First-principles data

Formula & Space group & Method & Result \\
\hline
Cr$_3$TiW$_2$ & Amm2, No. 38 & HSE06 & unit cell volume (Z = 2) 161.7 Å³ \\
La2Au2CuPt3 & Cm & PBEsol & unit cell volume 318.7 Å³; number of formula units Z 2; volume per atom 19.92 Å³ \\
MoSTe & R3m & PBE+D3(BJ) & volume of the conventional unit cell (hexagonal axes) 181.2 Å³; number of atoms in the cell 9 \\
Ga$_4$Rh$_5$Ge & P4/mmm, No. 123 & r2SCAN & unit-cell volume (10 atoms) 136.8 Å³ \\